Task: estimate the PBEsol result for intermetallic MnFeNi (No. 44) (remark: doubtful).
Answer: unit-cell volume (Z = 2) 60.76 Å³ and volume per atom 10.13 Å³

Task: estimate the SevenNet-0 (machine-learned potential) result for Sr2GaO4 (I4/mmm).
Answer: unit-cell volume (14 atoms) 196.7 Å³ and volume per atom 14.05 Å³

Task: estimate the revPBE result for monoclinic NiP2 (C2/c).
Answer: cell volume 182.4 Å³, number of formula units Z 4 and volume per atom 15.20 Å³

Task: estimate the r2SCAN result for the scandium niobium sulfide ScNbS2 (No. 194).
Answer: unit cell volume (Z = 2) 131.6 Å³

Q: What does r2SCAN give for intermetallic V4RuAu2 (No. 139)?
A: The conventional cell volume (14 atoms) is 204.1 Å³.

Q: What does PBEsol give for Zn3SiSe (No. 156)?
A: The cell volume V is 95.91 Å³ and the number of formula units Z is 1.

Task: estimate the optPBE-vdW result for dihafnium sulfide (Hf2S) (No. 164).
Answer: cell volume (Z = 1) 58.86 Å³

Q: What does HSE06 give for the cesium thallium chloride Cs2TlCl3 (No. 71)?
A: The unit cell volume is 485.0 Å³, the number of formula units Z is 2 and the volume per atom is 40.42 Å³.

Q: What does PET-MAD-S 1.6 (machine-learned potential) give for Mo2P2O (No. 166)?
A: The volume of the conventional unit cell (hexagonal axes, 15 atoms) is 271.7 Å³ and the volume per atom is 18.11 Å³.

Task: estimate the r2SCAN+rVV10 result for ZrTe4Cl6 (P-1).
Answer: volume of the unit cell (11 atoms) 352.1 Å³

Task: estimate the PBE result for YGaAlN3 (Cm).
Answer: unit cell volume (24 atoms) 314.4 Å³ and volume per atom 13.10 Å³

Q: What does r2SCAN give for ordered In0.5Al0.5N (No. 12)?
A: The unit cell volume (16 atoms) is 169.1 Å³ and the volume per atom is 10.57 Å³.